Calculated properties

At the DFT-r2SCAN level, Cu<sub>2</sub>CrS<sub>4</sub> (space group I-42m) (remark: signs depend on the cell's orientation) shows a second harmonic generation (SHG) coefficient d<sub>14</sub> of 105 pm/V.